Computed values

Au4In2AlSn3 (P3m1) / r2SCAN meta-GGA / distance to the convex hull 39 meV/atom / E_coh per atom 3.38 eV/atom / total DOS at the Fermi energy 0.32 per eV per atom / bare linear specific-heat coefficient γb 7.5 mJ/(mol K²) / theoretical density 10.19 g/cm^3 / formation energy E_f calculated with spin–orbit coupling (SOC) -0.213 eV/atom
Mo6AlGe (Pm-3) / r2SCAN meta-GGA / distance to the convex hull 0.0 meV/atom / E_coh per atom 5.38 eV/atom / total DOS at the Fermi energy 0.50 per eV per atom / bare linear specific-heat coefficient γb 9.36 mJ/(mol K²) / theoretical density 9.30 g/cm^3